Task: estimate the PBEsol+DMFT at 600 K with a fixed double counting result for LaThCo2Ni8 in P6/mmm (double counting: fixed, kelvin: 600).
Answer: magnetic-ion contribution to the states at the poorer edge of the DMFT gap (0 if there is no gap or a wide band sets it) 0.00 %

Task: estimate the r2SCAN meta-GGA result for Ru3PtAl4 in R-3m.
Answer: real relative permittivity (n² − k²) at 633 nm 4.8 and imaginary part of the dielectric function at 633 nm 8.7

Q: What does r2SCAN meta-GGA give for V2CoB2 in P4/mbm?
A: The ⟨μ_spin(V)⟩ including induced moments is 0.49 Bohr magnetons and the ⟨μ_spin(Co)⟩ including induced moments is 1.41 Bohr magnetons.

Task: estimate the r2SCAN meta-GGA result for La6SnSb in P4/mmm.
Answer: 5p orbital population per Sn atom (occupied states) 2.9, occupied Sn 5p band center relative to the Fermi level -1.80 eV, 5s orbital population per Sb atom (occupied states) 1.5, occupied Sb 5s band center relative to the Fermi level -9.43 eV, 5p orbital population per Sb atom (occupied states) 3.6 and occupied Sb 5p band center relative to the Fermi level -2.82 eV

Q: What does DFT (PBEsol) give for EuPd5 in P6/mmm?
A: The ρ is 10.72 g cm⁻³, the avg. NN distance r_NN is 2.720 Å, the unit-cell edge length a is 5.287 Å, the cell length c is 4.379 Å and the mean radius of the first coordination shell around the palladium site is 2.660 Å.

Q: What does HSE06 hybrid DFT give for electrons in TbAgSe2 in I41md?
A: The S at carrier concentration 1e+18 cm⁻³ and T = 900 K is -496 μV K⁻¹, the S at carrier concentration 1e+19 cm⁻³ and T = 900 K is -307 μV K⁻¹, the S at carrier concentration 1e+20 cm⁻³ and T = 900 K is -182 μV K⁻¹ and the S at carrier concentration 1e+21 cm⁻³ and T = 900 K is -133 μV K⁻¹.

Q: What does r2SCAN meta-GGA give for YZrGe in P4/nmm?
A: The modulus of rigidity (G) is 48.4 GPa, the elastic modulus (E) is 122 GPa, the Poisson ratio is 0.27, the ρ is 6.03 g cm⁻³, the B is 86.9 GPa and the universal anisotropic index is 0.30.

Task: estimate the r2SCAN meta-GGA result for Mn2SiB2 in Cmmm.
Answer: C44 133 GPa, C55 135 GPa and C66 141 GPa